First-principles data

r2SCAN gives YNi₅Si₂ [Immm] an average Bader charge of Y of 1.73 e, an average Bader charge of Ni of -0.43 e and an average Bader charge of Si of 0.21 e.